Computed values

Formula  Symmetry  Case  Method  Result
NiTiTe2  Pmna, No. 53  Te 3d core electrons, reference: NiTe2, in space group 164  r2SCAN  core-electron binding energy (CEBE) measured from the Fermi level 572.61 eV; core-level shift -0.01 eV; core-level shift excluding final-state screening -0.57 eV; screening contribution to the core-level shift 0.55 eV
Ca2Pt2Al  C2/c, No. 15  Pt 4f core electrons, reference: platinum, in space group 225  r2SCAN  core-electron binding energy (CEBE) measured from the Fermi level 71.79 eV; core-level shift 0.72 eV; core-level shift excluding final-state screening -0.04 eV; screening contribution to the core-level shift 0.76 eV
SrIrIn2  Cmcm, No. 63  In 3d core electrons, reference: indium, in space group 139  r2SCAN  core-electron binding energy (CEBE) measured from the Fermi level 443.44 eV; core-level shift -0.46 eV; core-level shift excluding final-state screening -0.45 eV; screening contribution to the core-level shift -0.01 eV
orthorhombic dinickel silicide  -  Si 2p core electrons, reference: silicon, in space group 227  r2SCAN  core-electron binding energy (CEBE) measured from the Fermi level 99.49 eV; core-level shift 0.70 eV; core-level shift excluding final-state screening 0.92 eV; screening contribution to the core-level shift -0.21 eV
YNiCu4  P-6m2, No. 187  Cu 2p core electrons, reference: copper, in space group 225  r2SCAN  core-electron binding energy (CEBE) measured from the Fermi level 932.92 eV; core-level shift 0.22 eV; core-level shift excluding final-state screening 0.39 eV; screening contribution to the core-level shift -0.18 eV
CaIrO3 (calcium iridate)  Cmcm, No. 63  O 1s core electrons, reference: IrO2, in space group 136  r2SCAN  core-electron binding energy (CEBE) measured from the Fermi level 529.22 eV; core-level shift -0.78 eV; core-level shift excluding final-state screening -1.04 eV; screening contribution to the core-level shift 0.27 eV
YRh2Ge2  I4/mmm, No. 139  Rh 3d5/2 core electrons  HSE06  core-electron binding energy (CEBE) measured from the Fermi level 305.60 eV
Co3NiSi8  Pm-3m, No. 221  Si 2p core electrons, reference: silicon, in space group 227  r2SCAN  core-electron binding energy (CEBE) measured from the Fermi level 99.32 eV; core-level shift 0.53 eV; core-level shift excluding final-state screening 0.76 eV; screening contribution to the core-level shift -0.23 eV
Nb3Al2C  P4132  Al 2p core level, reference: aluminium, in space group 225  r2SCAN  core-electron binding energy (CEBE) measured from the Fermi level 72.15 eV; core-level shift -0.55 eV; core-level shift excluding final-state screening -0.88 eV; screening contribution to the core-level shift 0.33 eV
purple plague (gold dialuminide)  -  Au 4f7/2 core electrons  HSE06  core-electron binding energy (CEBE) measured from the Fermi level 84.78 eV